Computed values

| compound | space group | method | net spin moment [μ_B/atom] |
|---|---|---|---|
| Pd5TlTe | P4/mmm | r2SCAN+rVV10 | 0.00 |